Simulation summary

formula  symmetry  method  result
AuRh4Y6Zn5  Amm2  DFT-r2SCAN  conventional cell volume 653.4 Å³; number of formula units Z 2; volume per atom 20.42 Å³
BaS2Sc2Se2  Cccm  vdW-DF3-opt1  cell volume V (Z = 4) 811.4 Å³
TlBiS2  R3m  DFT-r2SCAN  unit cell volume (hexagonal axes) 331.4 Å³; number of atoms in the cell 12
rock-salt zirconium mononitride  -  DFT-PBEsol  unit cell volume 94.46 Å³; number of formula units Z 4; volume per atom 11.81 Å³
manganese tribromide  P-1  r²SCAN+rVV10  unit cell volume 218.5 Å³; number of formula units Z 2
FInRa2Sb2  P212121  r²SCAN+rVV10  conventional cell volume (24 atoms) 803.0 Å³; volume per atom 33.46 Å³
BiKSeTe  R3m  PET-MAD-S 1.6 (machine-learned potential)  conventional cell volume (hexagonal axes, 12 atoms) 406.7 Å³
Co2FeGa  P4/mmm  DFT-HSE06  cell volume 48.40 Å³; number of formula units Z 1
As2SiSn  I-42d  MS-B86bl  unit cell volume 384.9 Å³; number of formula units Z 4; volume per atom 24.06 Å³
Hf4TiSe10  C2/m  PBE+D3(BJ)  unit-cell volume 705.5 Å³; number of atoms in the cell 30; volume per atom 23.52 Å³
orthorhombic copper(II) telluride  -  revTPSS  cell volume (4 atoms) 89.04 Å³
B6Hf2Y  P6/mmm  DFT-r2SCAN  unit cell volume (Z = 1) 95.10 Å³; volume per atom 10.57 Å³
zinc metastannate  R3c  PET-OMAD-S (machine-learned potential)  cell volume V (hexagonal axes) 338.5 Å³; number of formula units Z 6
InRbTe2  I4/mcm  DFT-r2SCAN  unit cell volume 599.3 Å³; number of formula units Z 4
wolframite-type ScTaO4  P2/c  DFT-r2SCAN  volume of the conventional unit cell 140.7 Å³; number of atoms in the cell 12
C11H14ClN3O  P21  r²SCAN+rVV10  unit-cell volume 540.6 Å³; number of formula units Z 2